Compound & Symmetry & Functional & Minimum wavelength for anomalous GVD in a waveguide [nm] \\
\hline
Cd5Al2Te8 & I-4m2 & MPB, on r2SCAN+rVV10 with the gap of HSE06 & 849 \\